Simulation summary

crystal; symmetry; method; remark; result
HgZn2S3; Fdd2; r²SCAN; signs depend on the cell's orientation; "second-order non-linear optical coefficient d31 -26.3 pm/V; second-order non-linear optical coefficient d32 25.8 pm/V; second-order non-linear optical coefficient d33 0.14 pm/V"
La4Zr3O12; P1; r²SCAN; signs depend on the cell's orientation; "second-order non-linear optical coefficient d14 0.35 pm/V; second-order non-linear optical coefficient d23 0.34 pm/V; second-order non-linear optical coefficient d13 0.10 pm/V; second-order non-linear optical coefficient d32 -0.04 pm/V"
Cd₄SSeTe₂; I-42m; r²SCAN; signs depend on the cell's orientation; second-order non-linear optical coefficient d14 39.7 pm/V
BeS₂Zn; P-4m2; r²SCAN; signs depend on the cell's orientation; second-order non-linear optical coefficient d31 -5.00 pm/V
Ga2Te5; Cc; r²SCAN; signs depend on the cell's orientation; "second-order non-linear optical coefficient d33 318 pm/V; second-order non-linear optical coefficient d31 197 pm/V; second-order non-linear optical coefficient d11 -10.9 pm/V; second-order non-linear optical coefficient d32 0.84 pm/V; second-order non-linear optical coefficient d13 -0.76 pm/V; second-order non-linear optical coefficient d12 -0.47 pm/V"
YHfF7; P21; r²SCAN; signs depend on the cell's orientation; "second-order non-linear optical coefficient d14 -0.03 pm/V; second-order non-linear optical coefficient d23 -0.02 pm/V; second-order non-linear optical coefficient d22 -0.02 pm/V; second-order non-linear optical coefficient d16 0.00 pm/V"
sodium germanate (Na₂GeO₃); Cmc2₁; r²SCAN; signs depend on the cell's orientation; "second-order non-linear optical coefficient d31 0.24 pm/V; second-order non-linear optical coefficient d32 0.06 pm/V; second-order non-linear optical coefficient d33 0.05 pm/V"
Ag2SiTe3; Cc; r²SCAN; signs depend on the cell's orientation; "second-order non-linear optical coefficient d32 247 pm/V; second-order non-linear optical coefficient d12 -224 pm/V; second-order non-linear optical coefficient d11 165 pm/V; second-order non-linear optical coefficient d31 132 pm/V; second-order non-linear optical coefficient d33 -90.3 pm/V; second-order non-linear optical coefficient d13 -51.5 pm/V"
AlGaSe₃; Cc; r²SCAN; signs depend on the cell's orientation; "second-order non-linear optical coefficient d33 -55.4 pm/V; second-order non-linear optical coefficient d11 30.8 pm/V; second-order non-linear optical coefficient d12 -23.1 pm/V; second-order non-linear optical coefficient d32 16.8 pm/V; second-order non-linear optical coefficient d31 13.4 pm/V; second-order non-linear optical coefficient d13 1.09 pm/V"
La3Y13O24; P1; r²SCAN; signs depend on the cell's orientation; "second-order non-linear optical coefficient d13 -0.05 pm/V; second-order non-linear optical coefficient d16 -0.04 pm/V; second-order non-linear optical coefficient d32 -0.04 pm/V; second-order non-linear optical coefficient d31 0.02 pm/V"
CdK₂Sb₂Sr; Pmc2₁; r²SCAN; signs depend on the cell's orientation; "second-order non-linear optical coefficient d33 76.4 pm/V; second-order non-linear optical coefficient d32 -30.1 pm/V; second-order non-linear optical coefficient d31 12.8 pm/V"